First-principles data

Formula	Symmetry	System	Theory	Remark	Formation energy with Fermi level in mid gap [eV]
ordered Hg0.5Cd0.5Te	P-4m2, tetragonal	substitutional In on the Cd site (InCd), in the growth that favours it most	r2SCAN+rVV10 with HSE06 band edges	further charges may be stable	-0.15
Al7BN8	Cm, monoclinic	Al-on-B antisite defect (AlB), in the growth that favours it most	r2SCAN with HSE06 band edges	further charges may be stable; Its formation energy is below zero at every Fermi level, so either the crystal takes up this defect in bulk, or a competing phase that would limit it isn't listed	-2.35
NbAl3Ca3Si2O14	P321, trigonal	substitutional P on the Si site (PSi), in the growth that favours it most	r2SCAN with HSE06 band edges	-	-0.66
CsSiP2O7F	P21, monoclinic	F-on-O antisite defect (FO), site 2a at 0.3 0.39 0.41, in the growth that favours it most	r2SCAN with HSE06 band edges	-	1.00
CaLaAgTe3	P21/m	Te vacancy, site 2e at 0.75 0.25 1.0, in the growth that favours it most	r2SCAN+rVV10 with HSE06 band edges	further charges may be stable	2.37
Os2Mg4LiH13	P63/mmc, hexagonal	substitutional Zn on the Li site (ZnLi), in equilibrium with the phases into which the crystal would decompose	r2SCAN with HSE06 band edges	-	1.05
GaMg2CuSe4	I-42m, tetragonal	missing Cu atom (VCu), in the growth that favours it most	r2SCAN with HSE06 band edges	-	0.04
emplectite CuBiS2	-	Bi interstitial (Bi_{i}), in the growth that favours it most	r2SCAN+rVV10 with HSE06 band edges	further charges may be stable	1.88
BeMgSe2	I-42d, tetragonal	substitutional N on the Se site (NSe), in the growth that favours it most	r2SCAN with HSE06 band edges	further charges may be stable	1.83
trigonal Te	P3121	Br on Te's site, in the growth that favours it most	r2SCAN+rVV10 with HSE06 band edges	-	1.14
Pt2CuS4	P2/m, monoclinic	substitutional O on the S site (OS), site 2n at 0.24 0.5 0.78, in the growth that favours it most	r2SCAN with HSE06 band edges	-	1.40
orthorhombic diarsenic pentoxide	-	substitutional F on the O site (FO), site 4a at 0.1 0.32 0.54, in equilibrium with the phases into which the crystal would decompose	r2SCAN with HSE06 band edges	further charges may be stable	-0.18
10H-SiC	P3m1	B on Si's site, site 1b at 1/3 2/3 0.1, in the growth that favours it most	r2SCAN with HSE06 band edges	-	1.49
La2SrS2F4	I4/mmm, tetragonal	substitutional Y on the Sr site (YSr), in the growth that favours it most	r2SCAN with HSE06 band edges	further charges may be stable	-1.02
CsAs2Se3	Pnma, orthorhombic	substitutional Br on the Se site (BrSe), site 4c at 0.09 0.25 0.59, in the growth that favours it most	r2SCAN+rVV10 with HSE06 band edges	-	0.98
half-Heusler GaPtTa	-	substitutional C on the Ga site (CGa), in the growth that favours it most	r2SCAN with HSE06 band edges	further charges may be stable	5.50